{"formula": "tetragonal GaRh4MgSc2", "sg": "P4/mmm", "xc": "r²SCAN", "compression modulus [GPa]": 159}
{"formula": "BaV6O11", "sg": "P63/mmc", "xc": "r²SCAN+U", "compression modulus [GPa]": 188}
{"formula": "rutile MnF2", "sg": "P4_2/mnm", "xc": "r²SCAN+U", "compression modulus [GPa]": 94, "experimental value": "bulk modulus 88.3 GPa (rutile, single crystal, 293 K, from measured elastic constants, ultrasonic light diffraction)"}
{"formula": "orthorhombic Zn2BaO3", "sg": "Pna2_1", "xc": "r²SCAN", "compression modulus [GPa]": 91}
{"formula": "Nb2RhSi2", "sg": "C2/m", "xc": "r²SCAN", "compression modulus [GPa]": 216}
{"formula": "cubic GaBa2SbO6", "sg": "Fm-3m", "xc": "r²SCAN", "compression modulus [GPa]": 159}
{"formula": "hexagonal Ga2PdMg3Y3", "sg": "P-62m", "xc": "r²SCAN", "compression modulus [GPa]": 68}
{"formula": "zinc-blende InP", "sg": "F-43m", "xc": "PET-OMAD-S (machine-learned potential)", "compression modulus [GPa]": 63, "experimental value": "bulk modulus 72.7 GPa"}
{"formula": "SmH3", "sg": "P-3c1", "xc": "r²SCAN", "compression modulus [GPa]": 77, "experimental value": "SmH3 (fcc metal sublattice, Fm-3m): bulk modulus 80 GPa (high-pressure phase, extrapolated to zero pressure, pressure derivative fixed at 4, equation of state fit)"}
{"formula": "tetragonal Co2TbB2", "sg": "I4/mmm", "xc": "r²SCAN", "compression modulus [GPa]": 157}
{"formula": "L12 Al3Hf", "sg": "Pm-3m", "xc": "r²SCAN", "compression modulus [GPa]": 114}
{"formula": "La6S5", "sg": "C2/m", "xc": "r²SCAN+rVV10", "compression modulus [GPa]": 73}
{"formula": "tetragonal HgPb4TeSe4", "sg": "I4/m", "xc": "PET-OMAD-S (machine-learned potential)", "compression modulus [GPa]": 48}
{"formula": "trigonal W5Nb4", "sg": "P-3m1", "xc": "PET-OMAD-S (machine-learned potential)", "compression modulus [GPa]": 224}
{"formula": "tetragonal BiVTi2", "sg": "P4/mmm", "xc": "PET-OMat-S (machine-learned potential)", "compression modulus [GPa]": 107}
{"formula": "monoclinic NbSbSe4", "sg": "C2/m", "xc": "r²SCAN+rVV10", "compression modulus [GPa]": 34}
{"formula": "rhombohedral Zr2MgYSrN5", "sg": "R3m", "xc": "r²SCAN", "compression modulus [GPa]": 169}
{"formula": "orthorhombic Ir2NbTi3", "sg": "Cmmm", "xc": "r²SCAN", "compression modulus [GPa]": 208}
{"formula": "cubic SnPdRhSc", "sg": "F-43m", "xc": "r²SCAN", "compression modulus [GPa]": 154}
{"formula": "Mg5NbIr6", "sg": "Immm", "xc": "r²SCAN", "compression modulus [GPa]": 175}
{"formula": "A15 Nb", "xc": "r²SCAN", "compression modulus [GPa]": 171, "experimental value": "Nb (bcc, Im-3m): bulk modulus 170.2 GPa"}
{"formula": "orthorhombic CoMg3O4", "sg": "Cmmm", "xc": "r²SCAN+U", "compression modulus [GPa]": 173}
{"formula": "orthorhombic Al2MnAsO8", "sg": "Cmmm", "xc": "r²SCAN+U", "compression modulus [GPa]": 230}
{"formula": "cubic ZnPdLaCa", "sg": "F-43m", "xc": "HSE06", "compression modulus [GPa]": 51}